DFT results

Formula	Space group	Case	Functional	Electron effective mass [m_0]
Al8PAs3Sb4	C2	+0.75% axial strain in the [010] direction	PBEsol	0.32